At the r²SCAN level, Ga2 Mg3 Pd4 (P-3m1, No. 164) shows a unit cell volume (Z = 1) of 138.8 Å³ and a volume per atom of 15.42 Å³.
At the r²SCAN level, Na1 Pt3 Sb1 Te5 (Cm, No. 8) shows a unit cell volume (20 atoms) of 609.8 Å³.
At the r2SCAN+rVV10 level, Br3 K1 Mg1 (P6_3/mmc, No. 194) shows a unit cell volume of 297.3 Å³, a number of formula units Z of 2 and a volume per atom of 29.73 Å³.
According to PBEsol, Bi1 O1 Sb1 Zn1 (P4/nmm, No. 129) has a unit cell volume of 159.9 Å³, a number of formula units Z of 2 and a volume per atom of 19.99 Å³.
At the r²SCAN level, As2 Cu1 Li1 Sr2 (P-6m2, No. 187) shows a unit cell volume of 137.5 Å³ and a number of formula units Z of 1.
At the SevenNet-0 (machine-learned potential) level, Al2 Co1 Cu1 Ru2 (P4/mmm, No. 123) shows a unit cell volume of 77.98 Å³ and a number of formula units Z of 1.
According to HSE06, BaSeCl (Immm) has a unit cell volume (Z = 4) of 410.3 Å³.
According to LDA, Co1 Mo1 N2 (P6_3/mmc, No. 194) has a unit cell volume (8 atoms) of 73.12 Å³ and a volume per atom of 9.140 Å³.
According to PBEsol, Co2 Ge1 Hf1 (P4/mmm, No. 123) has a unit cell volume (Z = 1) of 53.67 Å³.
According to PET-OMat-S (machine-learned potential), Ir1 Pb1 Rh1 Ti1 (I-4m2, No. 119) has a unit cell volume of 133.1 Å³, a number of atoms in the cell of 8 and a volume per atom of 16.64 Å³.
According to r²SCAN, Ca2 Cu1 Ge2 (C2/m, No. 12) has a unit cell volume (Z = 4) of 424.0 Å³.
At the r²SCAN level, Au2 Pu1 Zn3 (P6/mmm, No. 191) shows a unit cell volume of 111.2 Å³, a number of formula units Z of 1 and a volume per atom of 18.54 Å³.
According to LDA, anatase (TiO2) has a unit cell volume of 132.6 Å³ and a number of formula units Z of 4.
At the r2SCAN+rVV10 level, Be1 Ge3 K2 (Imm2, No. 44) shows a unit cell volume (Z = 2) of 303.2 Å³.
According to PBEsol, Cu1 Pd2 Sb1 (P3m1, No. 156) has a unit cell volume of 65.55 Å³ and a number of atoms in the cell of 4.
At the vdW-DF3-opt2 level, F6 Pd1 Sn1 (R-3m, No. 166) shows a unit cell volume (hexagonal axes, 24 atoms) of 315.9 Å³.
According to WC, Hg1 Li2 S3 Se1 Si1 (Cm, No. 8) has a unit cell volume (Z = 2) of 340.2 Å³.
At the BLYP level, La2 O2 Te1 (I4/mmm, No. 139) shows a unit cell volume (10 atoms) of 238.1 Å³.
At the PBEsol level, Hg1 Pb1 Te2 (P4/mmm, No. 123) shows a unit cell volume (8 atoms) of 230.4 Å³.
At the r2SCAN+rVV10 level, AlB2 (P6/mmm) shows a unit cell volume of 25.32 Å³ and a number of formula units Z of 1.
According to PBEsol, monoclinic Ag2CO3 has a unit cell volume (12 atoms) of 148.2 Å³.
According to PBE, Lu4Co3Al16 (P4/mmm) has a unit cell volume of 394.4 Å³, a number of formula units Z of 1 and a volume per atom of 17.15 Å³.
According to PBEsol, In2 La2 O8 Rb3 Tl1 (C2/m, No. 12) has a unit cell volume (Z = 2) of 553.0 Å³.
At the r2SCAN+rVV10 level, CaAl2Si2-type BaMg2As2 shows a unit cell volume of 133.3 Å³ and a number of atoms in the cell of 5.